SrAl2H2 (P-3m1) was studied in r²SCAN, where its bulk modulus B0 equals 45 GPa. Er2Ti3Si4 (P4_12_12) was studied in r²SCAN, where its bulk modulus B0 equals 122 GPa. Within r²SCAN, glaserite-type K3Na(SeO4)2 (P-3m1) is found to have a bulk modulus B0 of 34 GPa. Within SevenNet-0 (machine-learned potential), Ba4CuAuAs2 (P4/mmm) (1 + 1 superlattice) is found to have a bulk modulus B0 of 29 GPa. Ta2Ti2WRu3 (P4/mmm) (4 + 4 superlattice) was studied in PET-MAD-S 1.6 (machine-learned potential), where its bulk modulus B0 equals 179 GPa. V2CuSn (P4/mmm) was studied in r²SCAN, where its bulk modulus B0 equals 120 GPa. Within MACE-MPA-0 (machine-learned potential), Fe5Pt4Ni7 (Pmmm) is found to have a bulk modulus B0 of 203 GPa. Within r²SCAN, La2MnNiSi4 (Amm2) is found to have a bulk modulus B0 of 100 GPa. Hf2ZrGe2 (P4/mbm) was studied in r²SCAN, where its bulk modulus B0 equals 137 GPa. MgPtSn2 (Cmcm) was studied in r²SCAN, where its bulk modulus B0 equals 88 GPa. Within r²SCAN+rVV10, Ni(SH)Br (Pmn2_1) is found to have a bulk modulus B0 of 58 GPa. NbV3CN3 (P3m1) was studied in PBEsol, where its bulk modulus B0 equals 332 GPa. Zr2VSi2 (P4/mbm) was studied in r²SCAN, where its bulk modulus B0 equals 145 GPa. Within r²SCAN, Zr3CuC (Cmcm) is found to have a bulk modulus B0 of 138 GPa. Within PBEsol, ScNb2Pt6Ni3 (C2/m) is found to have a bulk modulus B0 of 243 GPa. Sc2FeGa4Ge2 (I4/mmm) was studied in PBEsol, where its bulk modulus B0 equals 99 GPa.